kieserite-type CoSO4·H2O
functional: r2SCAN+U
E_hull: 0.0 meV per atom
density: 3.24 g/cm^3
observed: density 3.08 g/cm³

K2Li2USe4 in C2/m
functional: r2SCAN+rVV10
E_hull: 0.0 meV per atom
cohesion energy: 3.98 eV atom⁻¹
density: 4.61 g/cm^3
formation energy with SOC: -1.546 eV atom⁻¹

Ag2SnSe3 in Cmc21
functional: r2SCAN+rVV10
E_hull: 33 meV per atom
cohesion energy: 3.24 eV atom⁻¹
density: 5.78 g/cm^3
formation energy with SOC: -0.250 eV atom⁻¹
observed: Ag2SnSe3 (cubic): density 7.02 g/cm³ (synthesized at 6.5 GPa and 1000 C)

La4Hf3O12 in P-1
functional: r²SCAN
E_hull: 87 meV per atom
cohesion energy: 7.37 eV atom⁻¹
density: 7.66 g/cm^3
formation energy with SOC: -3.737 eV atom⁻¹

rhombohedral Y6PuO12 in R-3
functional: r2SCAN+U
E_hull: 0.0 meV per atom
density: 6.06 g/cm^3

cubic MgSe in Pm-3n
functional: r2SCAN+rVV10
E_hull: 147 meV per atom
cohesion energy: 3.58 eV atom⁻¹
density: 2.67 g/cm^3
observed: MgSe (phase not stated): cohesive energy 662 kJ/mol, or 3.43 eV per atom (heats of formation), density 4.21 g/cm³

CaCuF5 in P21/c
functional: r²SCAN
E_hull: 9 meV per atom
cohesion energy: 4.24 eV atom⁻¹
density: 3.50 g/cm^3

rhombohedral KTi2V3O12 in R-3c
functional: r²SCAN
E_hull: 0.0 meV per atom
cohesion energy: 6.05 eV atom⁻¹
density: 2.91 g/cm^3

orthorhombic AuGa4S7 in Pmn21
functional: r2SCAN+rVV10
E_hull: 133 meV per atom
cohesion energy: 3.68 eV atom⁻¹
density: 4.02 g/cm^3
formation energy with SOC: -0.561 eV atom⁻¹

orthorhombic Cs2TiTe3 in Cmcm
functional: r2SCAN+rVV10
E_hull: 0.0 meV per atom
cohesion energy: 3.48 eV atom⁻¹
density: 4.63 g/cm^3
formation energy with SOC: -1.147 eV atom⁻¹

Na3TiCl6 in P21/c
functional: r2SCAN+U
E_hull: 2 meV per atom
density: 2.38 g/cm^3

C5H6AgN3O2 in Fdd2
functional: r2SCAN+rVV10
E_hull: 398 meV per atom
cohesion energy: 4.54 eV atom⁻¹
density: 2.22 g/cm^3

orthorhombic Mg2InVN4 in Pmn21
functional: r²SCAN
E_hull: 10 meV per atom
cohesion energy: 4.59 eV atom⁻¹
density: 4.38 g/cm^3

monoclinic Cs4FeO4 in P21/c
functional: r2SCAN+U
E_hull: 0.0 meV per atom
density: 5.01 g/cm^3

monoclinic Ge2P2S6 in P21/c
functional: r²SCAN
E_hull: 46 meV per atom
cohesion energy: 3.50 eV atom⁻¹
density: 2.87 g/cm^3

hexagonal Ac3MoO6Cl3 in P63/m
functional: r²SCAN
E_hull: 0.0 meV per atom
cohesion energy: 6.03 eV atom⁻¹
density: 7.19 g/cm^3
formation energy with SOC: -3.173 eV atom⁻¹